compound & space group & method & formation energy from the elements [eV atom⁻¹] \\
\hline
SnC₂N₂O₂ & P-1, no. 2 & rev-vdW-DF2 & -0.56 \\
V₄ZnC₂S & P-6m2, no. 187 & SevenNet-0 (machine-learned potential) & -0.55 \\